Simulation summary

DFT-r2SCAN predicts that Fe7Al4Ge6 (space group Im-3m) has a normalized volume derivative of the magnetic moment, (V/M)(dM/dV) of 1.58 and a bulk modulus B of 137 GPa.
DFT-r2SCAN gives Sr5Ga2Sb (space group I4/mcm) a normalized volume derivative of the magnetic moment, (V/M)(dM/dV) of 0.01 and a bulk modulus B of 28.6 GPa.
DFT-r2SCAN predicts that VCr2Rh5 (space group I4/mmm) has a normalized volume derivative of the magnetic moment, (V/M)(dM/dV) of 1.77 and a bulk modulus B of 215 GPa.
r2SCAN+U predicts that Ca2FePdO6 (space group P2_1/c) has a normalized volume derivative of the magnetic moment, (V/M)(dM/dV) of 0.49.
DFT-r2SCAN predicts that MnNi2Pd8 (space group C2/m) has a normalized volume derivative of the magnetic moment, (V/M)(dM/dV) of 0.16 and a bulk modulus B of 168 GPa.
DFT-r2SCAN predicts that La5Cu6 (space group Cmmm) has a normalized volume derivative of the magnetic moment, (V/M)(dM/dV) of 1.18 and a bulk modulus B of 49.3 GPa.
DFT-r2SCAN predicts that V6FeRu (space group Cmmm) has a normalized volume derivative of the magnetic moment, (V/M)(dM/dV) of 15.2 and a bulk modulus B of 171 GPa.
DFT-r2SCAN predicts that EuFe2Al8 (space group Pbam) has a normalized volume derivative of the magnetic moment, (V/M)(dM/dV) of 1.05 and a bulk modulus B of 91.3 GPa.